DFT results

Ga8Fe4La in I4/mmm, no. 139 by DFT (r2SCAN) -> plasma frequency ω_p 2.68 eV, Fermi velocity v_F (rms) 3.31 ×10⁵ m/s, ρλ 24.4 ×10⁻¹⁶ Ω m², lowest plasma frequency ω_p 2.63 eV, maximum plasma frequency 2.76 eV, product of bulk resistivity and mean free path (ρ_0λ) along the optimal axis 22.6 ×10⁻¹⁶ Ω m²
NiCa3Sr in P-1, no. 2 by r2SCAN+rVV10 -> plasma frequency ω_p 2.47 eV, Fermi velocity v_F (rms) 3.29 ×10⁵ m/s, ρλ 28.8 ×10⁻¹⁶ Ω m², lowest plasma frequency ω_p 2.21 eV, maximum plasma frequency 2.69 eV, product of bulk resistivity and mean free path (ρ_0λ) along the optimal axis 25.0 ×10⁻¹⁶ Ω m²
YRhBi2 in P4/nmm by r2SCAN+rVV10 -> plasma frequency ω_p 5.13 eV, Fermi velocity v_F (rms) 6.98 ×10⁵ m/s, ρλ 14.4 ×10⁻¹⁶ Ω m², lowest plasma frequency ω_p 3.51 eV, maximum plasma frequency 5.77 eV, product of bulk resistivity and mean free path (ρ_0λ) along the optimal axis 11.7 ×10⁻¹⁶ Ω m²
AuSc6O12 in R-3 by DFT (r2SCAN) -> plasma frequency ω_p 0.81 eV, Fermi velocity v_F (rms) 0.82 ×10⁵ m/s, ρλ 67.3 ×10⁻¹⁶ Ω m², lowest plasma frequency ω_p 0.64 eV, maximum plasma frequency 0.88 eV, product of bulk resistivity and mean free path (ρ_0λ) along the optimal axis 58.0 ×10⁻¹⁶ Ω m²
Ti3ZnIn2 in P4/mmm by DFT (r2SCAN) -> plasma frequency ω_p 3.70 eV, Fermi velocity v_F (rms) 4.62 ×10⁵ m/s, ρλ 17.7 ×10⁻¹⁶ Ω m², lowest plasma frequency ω_p 1.66 eV, maximum plasma frequency 4.38 eV, product of bulk resistivity and mean free path (ρ_0λ) along the optimal axis 12.6 ×10⁻¹⁶ Ω m²
Cu5PtNi2 in I4/mmm, no. 139 by DFT (r2SCAN) -> plasma frequency ω_p 4.60 eV, Fermi velocity v_F (rms) 4.45 ×10⁵ m/s, ρλ 12.0 ×10⁻¹⁶ Ω m², lowest plasma frequency ω_p 4.25 eV, maximum plasma frequency 4.76 eV, product of bulk resistivity and mean free path (ρ_0λ) along the optimal axis 11.0 ×10⁻¹⁶ Ω m²
Mo5Ge3 in I4/mcm, no. 140 by DFT (r2SCAN) -> plasma frequency ω_p 3.11 eV, Fermi velocity v_F (rms) 3.21 ×10⁵ m/s, ρλ 17.3 ×10⁻¹⁶ Ω m², lowest plasma frequency ω_p 2.98 eV, maximum plasma frequency 3.34 eV, product of bulk resistivity and mean free path (ρ_0λ) along the optimal axis 14.7 ×10⁻¹⁶ Ω m²
Sr2Zn2GeSi in P-6m2 by DFT (r2SCAN) -> plasma frequency ω_p 1.58 eV, Fermi velocity v_F (rms) 3.67 ×10⁵ m/s, ρλ 87.8 ×10⁻¹⁶ Ω m², lowest plasma frequency ω_p 0.79 eV, maximum plasma frequency 1.85 eV, product of bulk resistivity and mean free path (ρ_0λ) along the optimal axis 66.8 ×10⁻¹⁶ Ω m²
Mg2HfPt9 in P4/mmm by DFT (r2SCAN) -> plasma frequency ω_p 4.73 eV, Fermi velocity v_F (rms) 4.28 ×10⁵ m/s, ρλ 10.4 ×10⁻¹⁶ Ω m², lowest plasma frequency ω_p 3.94 eV, maximum plasma frequency 5.08 eV, product of bulk resistivity and mean free path (ρ_0λ) along the optimal axis 9.01 ×10⁻¹⁶ Ω m²
Al3CuRh2Hf3 in P-62m, no. 189 by DFT (r2SCAN) -> plasma frequency ω_p 3.48 eV, Fermi velocity v_F (rms) 5.58 ×10⁵ m/s, ρλ 24.7 ×10⁻¹⁶ Ω m², lowest plasma frequency ω_p 1.70 eV, maximum plasma frequency 5.53 eV, product of bulk resistivity and mean free path (ρ_0λ) along the optimal axis 10.4 ×10⁻¹⁶ Ω m²
Ca10Ge6F in I-42m by DFT (r2SCAN) -> plasma frequency ω_p 0.95 eV, Fermi velocity v_F (rms) 1.07 ×10⁵ m/s, ρλ 65.6 ×10⁻¹⁶ Ω m², lowest plasma frequency ω_p 0.84 eV, maximum plasma frequency 1.15 eV, product of bulk resistivity and mean free path (ρ_0λ) along the optimal axis 46.5 ×10⁻¹⁶ Ω m²
Al5RhHf in P4/mmm, no. 123 by DFT (r2SCAN) -> plasma frequency ω_p 5.41 eV, Fermi velocity v_F (rms) 8.19 ×10⁵ m/s, ρλ 14.2 ×10⁻¹⁶ Ω m², lowest plasma frequency ω_p 4.20 eV, maximum plasma frequency 5.92 eV, product of bulk resistivity and mean free path (ρ_0λ) along the optimal axis 11.9 ×10⁻¹⁶ Ω m²